First-principles data

Formula & Space group & Method & Result \\
\hline
TaW₃Mo & Fmm2 & r2SCAN+SOC & volume of the conventional unit cell (Z = 4) 324.2 Å³; volume per atom 16.21 Å³ \\
Zn4Si3GeO12 & R3 & HSE06 hybrid DFT & unit cell volume (hexagonal axes) 517.9 Å³; number of atoms in the cell 60 \\